Within DFT-PBEsol, the (1 1 0) Ba4CaAg surface (space group P4/mmm, no. 123) (11.6 Å thin film) is found to have a DOS within ~0.2 eV of EF of 1.372 states/eV per atom.

Within DFT-HSE06, SrNiPdO4 (space group Imma, no. 74) is found to have a largest sphere-integrated Ni moment magnitude of 1.71 μ_B.

Within r²SCAN+rVV10, Rb2LiLuBr6 (space group Fm-3m, no. 225) is found to have an elastic stiffness constant C11 of 39.9 GPa, an elastic stiffness constant C12 of 14.9 GPa and an elastic stiffness constant C44 of 13.3 GPa.

Within HSE06+SOC, hole carriers in TiBe (space group Pm-3m, no. 221) is found to have a peak relaxation-time-normalized power factor at 300 K of 9.1 ×10¹⁰ W/(m K² s), a peak relaxation-time-normalized power factor at 600 K of 22 ×10¹⁰ W/(m K² s) and a peak relaxation-time-normalized power factor at 900 K of 27 ×10¹⁰ W/(m K² s).